We ran DFT (r2SCAN) on W2RhPt3 [Pmn2_1] and found that its unit cell volume (12 atoms) is 179.9 Å³ and its volume per atom is 14.99 Å³.